1. Sc2TaNbO8 (space group Cm, No. 8): DFT-PBEsol volume of the conventional unit cell 326.8 Å³, number of formula units Z 2
2. Ba2CuZnSn2 (space group P-6m2, No. 187): DFT (r2SCAN) volume of the conventional unit cell 186.3 Å³, number of formula units Z 1, volume per atom 31.05 Å³
3. Bi4Sb4S6Te5Se (space group Pm): SevenNet-0+D3(BJ) (machine-learned potential) volume of the conventional unit cell (20 atoms) 550.8 Å³, volume per atom 27.54 Å³
4. GaAlSb2 (space group Cm, No. 8): DFT (r2SCAN) volume of the conventional unit cell (24 atoms) 701.5 Å³, volume per atom 29.23 Å³